Computed values

AlVO$_3$ in R3c by r²SCAN+U => density 4.48 g/cm³, energy above competing phases 42 meV/atom
Sr3WN4 in C2/c by r²SCAN => energy above hull 0.0 meV/atom, cohesive energy 5.25 eV/atom, density 5.51 g/cm³, formation energy with spin-orbit coupling -1.177 eV/atom